Computed values

- rhombohedral Cu3TaTe3Se (11-20) (#160), outermost layer Te, subsurface half a layer of Cu and CuTaTeSe, from the bulk band edges: r2SCAN+rVV10 conduction band minimum below the vacuum level 3.3 eV
- HfSe3 (Cmcm), (130) surface, ending in Se over Se and HfSe, from the bulk band edges: r2SCAN+rVV10 conduction band minimum below the vacuum level 5.0 eV
- monoclinic cobalt phosphosulfide (010) (#14), 13.4 Å film: HISS conduction band minimum below the vacuum level 4.2 eV
- tetragonal Ba2Mn2OSe2F2 (103) (#139), outermost layer MnO, subsurface Se, from the bulk band edges: DFT-HSE06 conduction band minimum below the vacuum level 1.8 eV
- TiSn4S5Se5, neutral V_{Se} (site 4 of 5) in a sheet, 30-atom cell: DFT-HSE06 conduction band minimum below the vacuum level 5.3 eV
- Mg2CdS3 (Fdd2), (010) surface, 18.1 Å film: DFT-r2SCAN conduction band minimum below the vacuum level 3.5 eV
- C12H12Br3N2Sb (P-1), (001) surface, ending in Br over 2 H, from the bulk band edges: r2SCAN+rVV10 conduction band minimum below the vacuum level 3.0 eV
- rosiaite-type manganese antimonate (10-11), outermost layer O, subsurface O and Sb, from the bulk band edges: DFT-HSE06 conduction band minimum below the vacuum level 4.9 eV
- C2H5AgN2O5 (P21/c), (100) surface, ending in H (out of CH2) over H, H, C, N, O, CH (out of CH2) and H, from the bulk band edges: r2SCAN+rVV10 conduction band minimum below the vacuum level 1.9 eV
- orthorhombic Sr2VO4 (100) (#33), outermost layer O, subsurface SrO, V, O, O, V, SrO, O, O, Sr, SrO, SrO, VO, O, O, VO, SrO, SrO, Sr, O and O, from the bulk band edges: r2SCAN+U (remark: The ionisation energy lies outside the usual range, so it may be wrong) conduction band minimum below the vacuum level 1.9 eV
- triclinic Ca2CrN3 (100) (#2), 14.1 Å film: DFT-r2SCAN conduction band minimum below the vacuum level 1.6 eV
- tetragonal AgZn2GaS4 (100) (#121), 11.0 Å film: DFT-PBEsol conduction band minimum below the vacuum level 4.7 eV
- monoclinic Ag2GeS3 (010) (#9), outermost layer Ag, subsurface S, from the bulk band edges: DFT-HSE06 conduction band minimum below the vacuum level 4.6 eV
- tetragonal ordered Mg0.25Hg0.75Se (101) (#121), outermost layer half a layer of Hg, subsurface Se and Hg, from the bulk band edges: r2SCAN+rVV10 conduction band minimum below the vacuum level 5.9 eV
- Bi2Ga2Al2O9 (Pbam), (010) surface, ending in Bi (out of BiGa) over 2 O, Ga (out of BiGa) and O, from the bulk band edges: DFT-HSE06 conduction band minimum below the vacuum level 2.7 eV
- barytocalcite Ba0.5Ca0.5CO3 (10-1), outermost layer O, subsurface BaCO, from the bulk band edges: DFT-HSE06 conduction band minimum below the vacuum level 0.0 eV
- silicon phosphide, Ge_{Si} in a sheet, 1 in 32: HSEsol conduction band minimum below the vacuum level 4.4 eV
- LaYV2O8 (I-4m2), (100) surface, ending in 2 O over LaYV2O4, from the bulk band edges: DFT-HSE06 conduction band minimum below the vacuum level 4.0 eV
- TeF4 (P212121), (102) surface, ending in F over half a plane of F, TeF3 (out of Te2F3), F, F, Te2F2 (out of Te2F3), F, half a plane of F and F, from the bulk band edges: DFT-HSE06 conduction band minimum below the vacuum level 3.3 eV
- CoAuS2 (R-3m), (01-15) surface, ending in half a plane of Au over S, from the bulk band edges: DFT-r2SCAN conduction band minimum below the vacuum level 4.9 eV
- cubic Pb7SnTe8 (100) (#225), outermost layer Pb3SnTe4, subsurface Pb4Te4, from the bulk band edges: r2SCAN+rVV10 conduction band minimum below the vacuum level 3.7 eV
- orthorhombic RbAgO2 (100) (#63), 4.6 Å film: DFT-PBEsol conduction band minimum below the vacuum level 2.3 eV
- orthorhombic silicon disulfide (110) (#33), 13.9 Å film: DFT-HSE06 conduction band minimum below the vacuum level 4.9 eV
- monoclinic SrSbO2Cl (010) (#11), 12.5 Å film: DFT-r2SCAN conduction band minimum below the vacuum level 1.9 eV